Calculated properties

Within LDA, ordered Mg0.5Zn0.5S in #115 (+1.5% biaxial strain in the (001) plane) is found to have a computed band gap of 2.47 eV.
Within HSE06, ZnInAlTe3Se in #1 is found to have a computed band gap of 2.04 eV.
Y2C3 in #220 (at 16 GPa) was studied in PBEsol, where its computed band gap equals 0.00 eV. Experiment gives Y2C3 (Pu2C3 type, I-43d) at ambient pressure a band gap of 0 eV (a metal, no gap).
Within HISS, YCu5Te in #123 is found to have a computed band gap of 0.00 eV.
Within PBEsol, the (100) surface of CaLa2Pt2 in #127 (4.0 Å film) is found to have a computed band gap of 0.00 eV.
Within evGW0@r²SCAN, MgCdTe2 in P-4m2 (+1.2% biaxial strain in the (001) plane) is found to have a computed band gap of 2.73 eV.
Mg3MnI8 in #166 was studied in HSE06, where its computed band gap equals 3.78 eV.
Within HSE06, beta-CaP2O6 is found to have a computed band gap of 7.56 eV.
BaLuO6I in #149 was studied in HSE06, where its computed band gap equals 4.29 eV.
The (010) surface of La6PtSe5 in #12 (6.4 Å film) was studied in HSE06, where its computed band gap equals 0.35 eV.
CsDyCdTe3 in #63 was studied in HSEsol (remark: 4f levels left out), where its computed band gap equals 2.10 eV.
Within HSE06, Cs2SrPuO6 in Fm-3m is found to have a computed band gap of 2.47 eV.
Within HSE06, Cs2TlNiOF5 in I4mm is found to have a computed band gap of 2.94 eV.
SrLaCuSe2S in Cmcm was studied in r²SCAN+rVV10, where its computed band gap equals 1.47 eV.
Within vdW-DF-cx, Pr2GeAs in Cmcm (remark: 4f levels left out) is found to have a computed band gap of 0.00 eV.
LaMnN3 in #2 was studied in HSE06, where its computed band gap equals 1.54 eV.
ScPd7Ge2 in #139 was studied in PBEsol, where its computed band gap equals 0.00 eV.
Within HSE06, Tl8YBi7O16 in #3 is found to have a computed band gap of 2.25 eV.
Within HSE06, RbNiCrF6 in #149 is found to have a computed band gap of 5.75 eV.
Within HSE06, Cs4MgCl6 in #167 is found to have a computed band gap of 6.06 eV.
Cs8AgCu16V7Se32 in #1 was studied in HSE06, where its computed band gap equals 0.35 eV.
Within r2SCAN, MgTaCoRu in F-43m is found to have a computed band gap of 0.00 eV.
Within HSE06, GdCl2 in #160 is found to have a computed band gap of 1.25 eV.
Within r2SCAN, Zr4Ru7P6 in #229 is found to have a computed band gap of 0.00 eV.